Task: estimate the r²SCAN result for CsOsRhP2 (cesium osmium rhodium phosphide) (I-4m2, no. 119).
Answer: energy width ΔE of the hyperbolic window 0.22 eV and average interband ε₂ between 800 and 2500 nm 2.9

Task: estimate the r²SCAN result for intermetallic NiPt (P2, no. 3).
Answer: Bader volume averaged over Ni sites 10.5 Å3 and Bader volume averaged over Pt sites 16.0 Å3

Task: estimate the r²SCAN result for Cu2PdAsSe4 (I-4, no. 82).
Answer: unscreened intraband plasma energy 2.97 eV, minimum Drude plasma frequency over polarization directions 2.91 eV, position of the lowest plasmon resonance 17.00 eV, solar absorptance of an opaque sample 56 %, light transmittance τv of a 10 nm layer 43 % and energy width ΔE of the hyperbolic window 0.00 eV

Task: estimate the r²SCAN result for Al2PAs (R-3m) (on the lattice of Ga2PAs).
Answer: shear modulus (VRH average) 44.51 GPa, polycrystalline Young's modulus (Hill) 113.8 GPa, C11 150.5 GPa, C12 54.73 GPa and C13 44.18 GPa

Task: estimate the r²SCAN result for Y2Ni5Zn12 (R-3m).
Answer: imaginary dielectric function ε2 (interband only) at 3 eV 11 and imaginary dielectric function ε2 (interband only) at 5 eV 7.4

Task: estimate the r²SCAN result for Ti7TaN8 (Fm-3m).
Answer: average self-force constant of Ti 178 N/m, average self-force constant of Ta 259 N/m and average self-force constant of N 238 N/m

Q: What does r2SCAN+rVV10 give for LiHgSI (Pmma, no. 51)?
A: The calculated minimum vertical gap between the valence and conduction bands is 2.58 eV and the calculated band gap with SOC is 2.38 eV.

Task: estimate the r²SCAN result for an iron interstitial defect in amorphous ZrO (atomic ratio Zr:O = 33.3:66.7) (averaged over sites) (remark: the same calculation in HSE06 failed its lab check; a learned potential made the glass).
Answer: (4+/3+) CTL above the VBM 0.28 eV, (3+/2+) CTL above the VBM 1.43 eV, (2+/+) CTL above the VBM 2.65 eV and (+/0) CTL above the VBM 3.48 eV

Task: estimate the r2SCAN+rVV10 shifted to the HSE06 gap result for C16H12F5NO2 (P21, no. 4).
Answer: direct-transition absorption onset at α = 1 × 10⁴ cm⁻¹ 3.84 eV, calculated absorption onset relative to the band gap 0.00 eV, direct-transition absorption onset at α = 10 × 10⁴ cm⁻¹ 4.04 eV, optical absorption coefficient for vertical transitions at a wavelength of 589 nm 0.00 per μm and η_max of an ideal 0.5 μm thick solar cell (direct transitions only) 0.2 %

Q: What does r2SCAN+U give for K2NaPuO5 (potassium sodium plutonium oxide) (Immm, no. 71)?
A: The Pu spin moment magnitude (with SOC) is 1.06 μB.

Task: estimate the r²SCAN result for Cu10ZnFe4Sn5S20 (I-42m, no. 121).
Answer: Vzz(Zn) 0.59 ×10²¹ V/m², ηQ(Zn) 0.01, size of the Zn NMR quadrupolar coupling CQ 1.75 MHz and highest nuclear quadrupole resonance frequency of zinc 0.526 MHz

Q: What does r2SCAN + spin-orbit coupling give for electron transport in KSrNb2O6F (Immm, no. 71)?
A: The 600 K Seebeck coefficient when doped to 1e+18 carriers per cubic centimeter is -599 uV/K, the 600 K Seebeck coefficient when doped to 1e+19 carriers per cubic centimeter is -400 uV/K, the 600 K Seebeck coefficient when doped to 1e+20 carriers per cubic centimeter is -204 uV/K and the 600 K Seebeck coefficient when doped to 1e+21 carriers per cubic centimeter is -42 uV/K.

Q: What does r2SCAN+rVV10 give for ZrTe4 (P4/mcc)?
A: The mass per unit volume is 6.34 g/cm3, the energy above the convex hull of competing phases is 19 meV/atom, the cohesive energy Ec is 3.86 eV per atom and the density of states at the Fermi level is 0.24 per eV per atom.

Q: What does r²SCAN give for MgTa2O6 (magnesium tantalum oxide) (P42/mnm, no. 136)?
A: The ωLO,max is 884 cm^-1.

Task: estimate the r²SCAN result for K3LiPb3O8 (R-3m).
Answer: E_form -1.35 eV per atom

Q: What does r2SCAN+rVV10 give for Ba6RhSe2I3 (C2/m, no. 12)?
A: The Ba–Rh nearest-neighbor distance is 3.00 Å, the Ba–Se nearest-neighbor distance is 3.25 Å and the Ba–I nearest-neighbor distance is 3.57 Å.